Computed values

At the r²SCAN+rVV10 fit to orders level, MnNBr in Pmmn shows a width of the magnon spectrum from mapping the energies of magnetic orders onto a spin model of 98 meV, a Curie-Weiss temperature from energy mapping of 337 K and a mean-field magnetic ordering temperature from energy mapping of 337 K.